AgAlSO5 [C2/c] by r²SCAN => mean bond length between the Al site and its 2 nearest neighbours 1.749 angstrom